Computed values

rVV10 gives GaV4S8 [F-43m] an energy of formation of -0.96 eV/atom.
r²SCAN gives Nb2PS [No. 44] a density of 6.55 g/cm³, an energy above competing phases of 33 meV/atom, a cohesive energy of 5.93 eV/atom and a states at Fermi level of 0.39 per eV per atom.
r²SCAN gives Mg2InSn3 [No. 65] an interband ε2 (0.5 eV) of 132, an interband ε2 (0.75 eV) of 78, an interband ε2 (1 eV) of 51, an interband ε2 (1.25 eV) of 41, an interband ε2 (1.5 eV) of 34 and an interband ε2 (2 eV) of 18.
r²SCAN with HSE06 band edges predicts that C on O's site in Zn2AlO2N [Cmc21] (remark: further charges may be stable) has a zero phonon line (electron capture at charge +3) of 1.72 eV, a relaxation energy (electron capture at charge +3) of 0.99 eV and a mean phonon energy (electron capture at charge +3) of 79 meV.
HSE predicts that NaNiVO4 [No. 74] has a calculated band gap of 4.34 eV.
r²SCAN+rVV10 gives Pm-3m BaNbO3(100) on I4/mcm CsN3(110) a shortest distance across of 2.17 Å and an interface dipole of 2.79 eV.
r²SCAN predicts that Mg [Im-3m] has an absorption of a small sphere in water (400 to 700 nm) of 4.2 μm²/μm³ and an absorption of a small sphere in water (700 to 1350 nm) of 0.79 μm²/μm³.
r²SCAN predicts that the (210) surface of Zr4Cr4Si7 [I4/mmm] (ending in Si (out of ZrSi) over ZrCr2) has a work function of 4.03 eV.